r²SCAN+rVV10 run on Sb2AsS2 (C2/m) (remark: has imaginary modes) finished: most imaginary phonon frequency = -20 cm-1, highest phonon frequency = 354 cm-1, highest longitudinal phonon frequency at gamma = 343 cm-1
HSE06 hybrid DFT run on Rb2MoO2F4 (Ama2), oxygen vacancy (VO) (remark: further charges may be stable) finished: transition level above valence band (+2/+1) = 1.30 eV, transition level below conduction band (+2/+1) = 3.81 eV
r2SCAN meta-GGA run on TiRu4Ga3 (I4/mmm) finished: mean Bader charge (Ti) = 1.49 e, mean Bader charge (Ru) = -0.71 e, mean Bader charge (Ga) = 0.44 e
r²SCAN+rVV10 run on (ClO2)GeF5 (C2221) finished: density = 3.30 g/cm³
r²SCAN+SOC run on Tl2SiS3 (P-1), mobile electrons finished: Seebeck coefficient at 900 K (doping 1e+18 per cm³) = -710 μV/K, Seebeck coefficient at 900 K (doping 1e+19 per cm³) = -512 μV/K, Seebeck coefficient at 900 K (doping 1e+20 per cm³) = -314 μV/K, Seebeck coefficient at 900 K (doping 1e+21 per cm³) = -124 μV/K
r2SCAN meta-GGA run on Mg2Si2Bi3Sb (C2) (remark: without LO-TO splitting) finished: highest zone-center phonon = 317 cm-1
r²SCAN+rVV10 run on RbAg2BrCl2 (P21/m) finished: electron effective mass = 0.51 m_e
r2SCAN meta-GGA run on La2AgInS5 (Cmc21) finished: elastic constant (C44) = 22.1 GPa, elastic constant (C55) = 27.1 GPa, elastic constant (C66) = 26.8 GPa
r2SCAN meta-GGA run on NaPd3O4 (Pm-3n) finished: permittivity at 633 nm (ε1) = 5.7, permittivity at 633 nm (ε2) = 10
r2SCAN meta-GGA run on CoNiZnGe (110) (F-43m), slab thickness = 6.0 Å (remark: doubtful) finished: magnetic moment = 0.34 μB/atom
HSE06 hybrid DFT run on SrTaIr2Al (I-4m2) (remark: doubtful: it includes the strain energy of another functional's geometry) finished: formation energy = -0.65 eV/atom
r²SCAN+U run on CuMoO4 (copper molybdate) (P21/c) finished: largest atomic moment = 0.73 μB, magnetisation = 0.00 T, lead of parallel spins over the best other order = -3 meV per magnetic atom
r²SCAN+SOC run on K3Na2LiTeO6 (Cc) finished: valence spin splitting = 1 meV, conduction spin splitting = 0.00 meV
HSE06 hybrid DFT run on ZnInAlGeSb4 (I-4) finished: magnetic moment = 0.00 μB/atom
r²SCAN+U+rVV10 run on FeRu2(CO)6Cl6·3H2O (P-1) finished: mean Bader charge (Fe) = 1.44 e, mean Bader charge (Ru) = 1.15 e, mean Bader charge (H) = 0.63 e, mean Bader charge (C) = 1.12 e, mean Bader charge (O) = -1.19 e, mean Bader charge (Cl) = -0.59 e
r2SCAN meta-GGA run on TaMnCo4 (F-43m) finished: magnetic moment = 1.55 μB/atom